Simulation summary

At the anisotropic Eliashberg theory in r2SCAN level, Dy2Ni2Cd3 in Cmmm shows a superconducting temperature by anisotropic Eliashberg theory in r2SCAN, with any correction for spin-orbit coupling of 0.2 K.